crystal & space group & case & theory & remark & result \\
\hline
trirutile-type MgTa$_2$O$_6$ & - & Ti dopant on a Ta site (Ti$_{Ta}$) & r²SCAN with HSE06 band edges & further charges may be stable & number of unpaired electrons (q = 0) 1; number of unpaired electrons (q = -1) 0.00; number of unpaired electrons (q = -2) 1 \\
Ag$_2$HfF$_6$ & P$\bar{6}$2m & Ta dopant on a Hf site (Ta$_{Hf}$) & r²SCAN with HSE06 band edges & further charges may be stable & number of unpaired electrons (q = +1) 0.00; number of unpaired electrons (q = 0) 1 \\
CoPSe & Pbca & P vacancy & r²SCAN with HSE06 band edges & - & number of unpaired electrons (q = +1) 0.00; number of unpaired electrons (q = 0) 1; number of unpaired electrons (q = -1) 2 \\
Na$_2$Ba$_2$UO$_2$S$_4$ & P$\bar{1}$ & N dopant on a S site (N$_{S}$), Wyckoff site 2i, x = 0.1, y = 0.2, z = 0.62 & r²SCAN with HSE06 band edges & - & number of unpaired electrons (q = +1) 2; number of unpaired electrons (q = 0) 1; number of unpaired electrons (q = -1) 0.00 \\
Ag$_3$BiO$_3$ & I4$_1$ & C dopant on an O site (C$_{O}$), Wyck. 8b, frac. coords. 0.04 0.91 0.66 & r²SCAN with HSE06 band edges & - & number of unpaired electrons (q = +2) 0.00; number of unpaired electrons (q = +1) 1; number of unpaired electrons (q = 0) 0.00; number of unpaired electrons (q = -2) 0.00 \\
Cs$_2$RbInP$_2$ & Ibam & antisite In on the Rb sublattice (In$_{Rb}$) & r²SCAN+rVV10 with HSE06 band edges & - & number of unpaired electrons (q = +2) 0.00; number of unpaired electrons (q = +1) 1; number of unpaired electrons (q = 0) 0.00 \\
K2NiF4-type Ca$_2$GeO$_4$ & - & Ge interstitial (Ge$_{i}$) & r²SCAN with HSE06 band edges & - & number of unpaired electrons (q = +4) 0.00; number of unpaired electrons (q = +2) 0.00; number of unpaired electrons (q = 0) 0.00; number of unpaired electrons (q = -1) 1; number of unpaired electrons (q = -2) 0.00 \\
Ba2BN2F & Pnma & F on N's site, site 4c at 0.31 0.25 0.74 & r²SCAN with HSE06 band edges & - & number of unpaired electrons (q = +2) 0.00; number of unpaired electrons (q = 0) 0.00; number of unpaired electrons (q = -1) 1; number of unpaired electrons (q = -2) 2 \\